Computed values

crystal & symmetry & method & density of states at the Fermi level [per eV per atom] \\
\hline
Ta2CoAu & P4mm & r2SCAN meta-GGA & 0.38 \\
tetragonal CuZnSn2As4 & I-4 & r²SCAN+rVV10 & 0.33 \\
trigonal HfTiN & P3m1 & r2SCAN meta-GGA & 0.84 \\
tetragonal Rh5Zn2SiB2 & P4/mbm & r2SCAN meta-GGA & 0.20 \\